First-principles data

Crystal & Symmetry & System & measured & Functional & Result \\
\hline
Sm2SCl4 & C2/c & - & - & r²SCAN & vibrational entropy (50 K) 30.1 J/(mol K); vibrational entropy (100 K) 88.9 J/(mol K); vibrational entropy (200 K) 183.4 J/(mol K); vibrational entropy (298 K) 247.1 J/(mol K); vibrational entropy (600 K) 365.4 J/(mol K); vibrational entropy (1000 K) 453.6 J/(mol K) \\
LaAg8Te6 & R-3 & - & - & r2SCAN+rVV10 & energy above hull 44 meV/atom; cohesive energy 3.32 eV/atom; states at Fermi level 0.35 per eV per atom; unenhanced Sommerfeld coefficient 12.4 mJ/(mol K²); density 7.47 g/cm³; formation energy with spin-orbit coupling -0.347 eV/atom \\
PtGe3O8 & P-42_1m & - & - & r2SCAN, harmonic, at constant volume & harmonic heat capacity at 298 K by r2SCAN 204 J/(mol K) \\
AlB2-type DyGa2 & - & element: Ga & - & r2SCAN, harmonic & ratio of the lowest phonon gap's upper edge to its lower (1 if there is no gap) by r2SCAN 1; zero-point energy by r2SCAN 25.6 meV per atom; vibrational entropy at 298 K by r2SCAN 117.6 J/(mol K); mean frequency of Ga's vibrations by r2SCAN 160 cm⁻¹; mean force constant of Ga by r2SCAN 132 N/m; root-mean-square displacement of Ga along one axis at 0 K by r2SCAN 0.0455 Å \\
w-BN & - & - & heat capacity = 16.51 J/(mol K) (w-BN (wurtzite), 300 K) & r²SCAN & isochoric heat capacity (50 K) 0.0 J/(mol K); isochoric heat capacity (100 K) 0.8 J/(mol K); isochoric heat capacity (200 K) 6.6 J/(mol K); isochoric heat capacity (298 K) 15.8 J/(mol K); isochoric heat capacity (600 K) 35.4 J/(mol K); isochoric heat capacity (1000 K) 43.8 J/(mol K) \\
Nb2CrRuN2 & P4mm & (110) surface, 4.3 Å film & - & PBEsol+DMFT & electronic heat capacity coefficient γ 12.594 mJ/(mol K²) \\
EuNiGeSi & Cmcm & - & - & r²SCAN & energy above hull 0.0 meV/atom; cohesive energy 4.56 eV/atom; states at Fermi level 0.58 per eV per atom; unenhanced Sommerfeld coefficient 5.48 mJ/(mol K²); density 7.26 g/cm³ \\
Co3PtCu4 & P2/m & - & - & PBEsol+DMFT & electronic heat capacity coefficient γ 163.36 mJ/(mol K²) \\
BaTi2Se5 & P2_1/m & - & - & PET-MAD, harmonic, at constant volume, on a structure that the potential relaxed and DFT didn't & harmonic heat capacity at 298 K by a learned potential 190.4 J/(mol K) \\
Ca2LaAu3 & P4/mmm & - & - & r²SCAN & energy above hull 45 meV/atom; cohesive energy 3.89 eV/atom; states at Fermi level 0.64 per eV per atom; unenhanced Sommerfeld coefficient 9.12 mJ/(mol K²); density 9.09 g/cm³; formation energy with spin-orbit coupling -0.837 eV/atom \\
mu-Nb6Co7 & R-3m & at 20 GPa & - & PBEsol+DMFT & electronic heat capacity coefficient γ 56.03 mJ/(mol K²) \\
ReAl12 & Im-3 & - & - & r2SCAN, harmonic, at constant volume & harmonic heat capacity at 298 K by r2SCAN 287 J/(mol K) \\
Cu2PdSi & I-4m2 & - & - & r²SCAN & energy above hull 100 meV/atom; cohesive energy 4.35 eV/atom; states at Fermi level 0.37 per eV per atom; unenhanced Sommerfeld coefficient 3.48 mJ/(mol K²); density 8.69 g/cm³ \\
Mn2Pd4AlSn & R-3m & - & - & r²SCAN & energy above hull 9 meV/atom; cohesive energy 4.34 eV/atom; states at Fermi level 0.33 per eV per atom; unenhanced Sommerfeld coefficient 6.32 mJ/(mol K²); density 9.16 g/cm³; formation energy with spin-orbit coupling -0.619 eV/atom \\
Sc5TiGa6 & C2/m & - & - & r²SCAN & energy above hull 52 meV/atom; cohesive energy 4.09 eV/atom; states at Fermi level 0.47 per eV per atom; unenhanced Sommerfeld coefficient 13.2 mJ/(mol K²); density 5.28 g/cm³ \\
In2GeSe5 & Cmc21 & - & - & PET-MAD, harmonic, on a structure that the potential relaxed and DFT didn't & ratio of the lowest phonon gap's upper edge to its lower (1 if there is no gap) by a learned potential 1.06; zero-point energy by a learned potential 25.8 meV per atom; vibrational entropy at 298 K by a learned potential 326.4 J/(mol K) \\
Ce2NiO2Se2 & P-4m2 & - & - & r²SCAN & energy above hull 0.0 meV/atom; cohesive energy 5.84 eV/atom; states at Fermi level 0.76 per eV per atom; unenhanced Sommerfeld coefficient 12.46 mJ/(mol K²); density 7.06 g/cm³ \\
YFeGa5 & P4/mmm & - & - & r²SCAN & energy above hull 8 meV/atom; cohesive energy 3.66 eV/atom; states at Fermi level 0.25 per eV per atom; unenhanced Sommerfeld coefficient 4.06 mJ/(mol K²); density 6.71 g/cm³ \\
Au2SbTe2 & P-3m1 & - & - & r2SCAN+rVV10 & energy above hull 109 meV/atom; cohesive energy 3.08 eV/atom; states at Fermi level 0.55 per eV per atom; unenhanced Sommerfeld coefficient 6.45 mJ/(mol K²); density 10.07 g/cm³; formation energy with spin-orbit coupling -0.005 eV/atom \\
Ti4CN2 & I-4m2 & - & - & PBEsol+DMFT & electronic heat capacity coefficient γ 15.099 mJ/(mol K²) \\
HfTiIr2Cu2Ga2 & P-4m2 & - & - & r²SCAN & energy above hull 107 meV/atom; cohesive energy 5.41 eV/atom; states at Fermi level 0.65 per eV per atom; unenhanced Sommerfeld coefficient 12.16 mJ/(mol K²); density 12.45 g/cm³; formation energy with spin-orbit coupling -0.559 eV/atom \\
MgScCu2 & P6_3/mmc & - & - & PET-OMAD-S (machine-learned potential) & lowest optical phonon at the zone centre (negative if imaginary) 98.70 cm⁻¹; mean linear thermal expansion coefficient at 300 K 15.61 10⁻⁶/K; mean Grüneisen parameter at 300 K 1.647; heat capacity at constant pressure at 300 K 95.64 J/(mol K); entropy at 298.15 K 129.88 J/(mol K) \\
CaAl2Te4 & I422 & - & - & GGA-PBEsol & heat capacity at constant pressure at 300 K 167.86 J/(mol K); entropy at 298.15 K 282.31 J/(mol K); long-wavelength refractive index (mean over directions) 2.999 \\
MgB2C2 & Pnnm & - & - & r²SCAN & isochoric heat capacity (50 K) 2.5 J/(mol K); isochoric heat capacity (100 K) 14.0 J/(mol K); isochoric heat capacity (200 K) 40.0 J/(mol K); isochoric heat capacity (298 K) 62.0 J/(mol K); isochoric heat capacity (600 K) 99.0 J/(mol K); isochoric heat capacity (1000 K) 114.0 J/(mol K) \\